First-principles data

When tetragonal Sn2CdMgAs4 (I-4, #82) is calculated with r2SCAN, the Frohlich coupling (hole) is 0.19 and the Frohlich coupling (electron) is 0.077.

We ran r2SCAN on InAl3P4 (P-43m) and found that its Frohlich coupling (hole) is 0.43 and its Frohlich coupling (electron) is 0.33.